Computed values

crystal  symmetry  method  remark  result
MgW2O6  Pmn21  r2SCAN+U+rVV10  -  maximum local magnetic moment 0.40 μ_B; volume magnetization μ0M 0.00 T
TaMnPd6  P4/mmm  r2SCAN  -  maximum local magnetic moment 4.23 μ_B; volume magnetization μ0M 0.00 T; magnitude of the spin polarisation of the Fermi-level density of states 0.00 %; energy of the lowest non-ferromagnetic order relative to the ferromagnetic state -29 meV per magnetic atom
La2Fe3Ga14  I4mm  r2SCAN  -  maximum local magnetic moment 2.35 μ_B; volume magnetization μ0M 0.00 T; magnitude of the spin polarisation of the Fermi-level density of states 0.00 %; energy of the lowest non-ferromagnetic order relative to the ferromagnetic state -101 meV per magnetic atom
Mn5Co4Au4Sn  Cmmm  r2SCAN  -  maximum local magnetic moment 3.71 μ_B; volume magnetization μ0M 0.00 T; magnitude of the spin polarisation of the Fermi-level density of states 0.00 %; energy of the lowest non-ferromagnetic order relative to the ferromagnetic state -13 meV per magnetic atom
Sr2EuMgSi2O8  P2/c  r2SCAN  the magnetic order is undecided  maximum local magnetic moment 6.71 μ_B; volume magnetization μ0M 0.46 T; energy of the lowest non-ferromagnetic order relative to the ferromagnetic state 0.0 meV per magnetic atom
TlPr2MnTe5  Pmmn  r2SCAN  4f moments left out  maximum local magnetic moment 4.32 μ_B; volume magnetization μ0M 0.00 T; magnitude of the spin polarisation of the Fermi-level density of states 0.00 %; energy of the lowest non-ferromagnetic order relative to the ferromagnetic state -59 meV per magnetic atom
MgV2O5  Cmcm  r2SCAN+rVV10  -  maximum local magnetic moment 0.68 μ_B; volume magnetization μ0M 0.00 T; energy of the lowest non-ferromagnetic order relative to the ferromagnetic state -4 meV per magnetic atom
CoAl2  Pnma  r2SCAN  the magnetic order is undecided  maximum local magnetic moment 0.47 μ_B; volume magnetization μ0M 0.14 T; magnitude of the spin polarisation of the Fermi-level density of states 31 %; energy of the lowest non-ferromagnetic order relative to the ferromagnetic state 4 meV per magnetic atom
Li2Lu3Si3  Cmcm  r2SCAN  -  maximum local magnetic moment 0.14 μ_B; volume magnetization μ0M 0.07 T; magnitude of the spin polarisation of the Fermi-level density of states 24 %; energy of the lowest non-ferromagnetic order relative to the ferromagnetic state 29 meV per magnetic atom
La4Mn3O12  C2/m  r2SCAN  -  maximum local magnetic moment 2.43 μ_B; volume magnetization μ0M 0.00 T; energy of the lowest non-ferromagnetic order relative to the ferromagnetic state -19 meV per magnetic atom
Y6VO12  R-3  r2SCAN  -  maximum local magnetic moment 0.16 μ_B; volume magnetization μ0M 0.05 T; magnitude of the spin polarisation of the Fermi-level density of states 100 %; energy of the lowest non-ferromagnetic order relative to the ferromagnetic state 13 meV per magnetic atom
SrHg2F8  I422  r2SCAN  -  maximum local magnetic moment 0.34 μ_B; volume magnetization μ0M 0.00 T; energy of the lowest non-ferromagnetic order relative to the ferromagnetic state -1 meV per magnetic atom